With GGA-PBEsol, we obtain for tetragonal CuC4N6 in P42/mnm (remark: doubtful) a mean electron effective mass of 5.60 m_e. With r²SCAN+rVV10, we obtain for tetragonal Ba5Bi3F in I4/mcm a mean electron effective mass of 0.42 m_e. With GGA-PBEsol, we obtain for tetragonal RbCs2NbO4 in I-42m a mean electron effective mass of 0.52 m_e. Calculations on tetragonal CaBeZn2O4 in I-42m with MS0 yield a mean electron effective mass of 0.31 m_e. With r²SCAN+U, we obtain for monoclinic ZnFe2(PO4)2 in C2/c a mean electron effective mass of 0.78 m_e. With r²SCAN+U+rVV10, we obtain for rhombohedral RbCo2RhCl8 in R-3 a mean electron effective mass of 16.00 m_e. With r²SCAN, we obtain for K2NaRbAg2Bi2 in Pm a mean electron effective mass of 0.19 m_e. With r²SCAN+rVV10, we obtain for cubic Mg6GeO8 in Fm-3m ((001) in-plane biaxial strain of +0.8%) a mean electron effective mass of 0.37 m_e. With rev-vdW-DF2, we obtain for orthorhombic Mo2VReTe8 in Imm2 ((010) in-plane biaxial strain of +2%, no out-of-plane cell relaxation) (remark: doubtful: the gap is so narrow that the bands may be inverted) a mean electron effective mass of 1.32 m_e. With r²SCAN+rVV10, we obtain for monoclinic CsAgYBr5 in C2/c a mean electron effective mass of 0.65 m_e. With LDA, we obtain for orthorhombic K2Li2ZrTe4 in C222 a mean electron effective mass of 0.88 m_e. Calculations on Sr2MnPaO6 in I4/mmm with r²SCAN+U yield a mean electron effective mass of 2.40 m_e. With r²SCAN, we obtain for orthorhombic Lu4O4Se3 in Amm2 a mean electron effective mass of 0.20 m_e. With r²SCAN+rVV10, we obtain for monoclinic C13H6O4S5 in Cm a mean electron effective mass of 4.60 m_e. Calculations on swedenborgite (NaBe4SbO7) with r²SCAN yield a mean electron effective mass of 0.61 m_e. Calculations on BaCaS2 in R-3m with r²SCAN+rVV10 yield a mean electron effective mass of 0.44 m_e.